{"compound": "MgLi₂SiSe₂S₂", "space_group": "C2", "method": "HSE06", "cell volume [Å³]": 344.9, "number of atoms in the cell": 16}
{"compound": "Zn₂MnFeF₁₀", "space_group": "P2₁/c", "method": "PBE+U", "unit-cell volume [Å³]": 369.6, "number of formula units Z": 2}
{"compound": "LaMgSb", "space_group": "I4/mmm", "method": "r²SCAN", "unit cell volume [Å³]": 338.4, "number of formula units Z": 4, "volume per atom [Å³]": 28.20}
{"compound": "ScPtAu₇", "space_group": "Imm2", "method": "PBEsol", "unit cell volume [Å³]": 304.7, "number of atoms in the cell": 18}
{"compound": "TiAl₃", "space_group": "Fmmm", "method": "PBEsol", "cell volume [Å³]": 249.1, "number of atoms in the cell": 16}
{"compound": "C15 TmPt₂", "method": "r²SCAN", "cell volume (24 atoms) [Å³]": 436.6}
{"compound": "CaAg₂SnSe₄", "space_group": "I4̄2m", "method": "PBEsol", "unit-cell volume (16 atoms) [Å³]": 454.6, "volume per atom [Å³]": 28.41}
{"compound": "InAl₃P₃As", "space_group": "Pmm2", "method": "MS2", "volume of the conventional unit cell [Å³]": 177.8, "number of atoms in the cell": 8, "volume per atom [Å³]": 22.23}
{"compound": "CsGa₆", "space_group": "Pm3̄m", "method": "PBEsol", "unit cell volume (7 atoms) [Å³]": 215.5}
{"compound": "ε-FeSi", "space_group": "P213", "method": "PET-MAD-S 1.6 (machine-learned potential)", "unit cell volume [Å³]": 85.69, "number of formula units Z": 4}
{"compound": "KYbW2O8", "space_group": "C2/c", "method": "r²SCAN0", "conventional cell volume (48 atoms) [Å³]": 611.0}
{"compound": "PbGeSeTe", "space_group": "R3m", "method": "PET-OMAD-S (machine-learned potential)", "volume of the unit cell (hexagonal axes, 12 atoms) [Å³]": 327.0}
{"compound": "CaPd₂Ge₂", "space_group": "I4/mmm", "method": "LDA", "volume of the unit cell (Z = 2) [Å³]": 179.9, "volume per atom [Å³]": 17.99}
{"compound": "KLiAgAsSe₂S₂", "space_group": "C2", "method": "r²SCAN+rVV10", "volume of the unit cell (Z = 2) [Å³]": 384.2}
{"compound": "BeZnGe₂As₄", "space_group": "I4̄", "method": "r²SCAN", "conventional cell volume (16 atoms) [Å³]": 338.7}
{"compound": "MoMnB2", "space_group": "Pmc21", "method": "r²SCAN", "volume of the conventional unit cell [Å³]": 76.56, "number of atoms in the cell": 8}